DFT results

compound, space group, theory, result
orthorhombic bismuth chloride, "Pnma, orthorhombic", r2SCAN+rVV10, "density-of-states mass of conduction electrons 1.9 m_0; effective conduction band density of states (300 K) 6.4e+19 cm^-3; energy separation to the next conduction band 0.00 eV; hole effective mass 2.1 m_0; m*_DOS,h 4.7 m_0; effective density of states at the valence band edge at 300 K 2.5e+20 cm^-3"
orthorhombic AgZrB, "Cmcm, orthorhombic", DFT-r2SCAN, volume 14 Å^3/atom
tetragonal Al₃Cu₂Co, "P4/mmm, tetragonal", r2SCAN + spin-orbit coupling, spin magnetization μ₀M 0.11 T
monoclinic Sc₄AsPS₂, "P2/m, monoclinic", DFT-r2SCAN, ρλ along the worst axis 15.3 ×10⁻¹⁶ Ω m²